Computed values

Q: What does r2SCAN give for Sb substituting for Te (next to 3 Pb and 3 Sn) in Pb3SnTe4 [R-3m] (1 in 16)?
A: The average bond length at the dopant site (6 nearest neighbors) is 3.148 angstrom.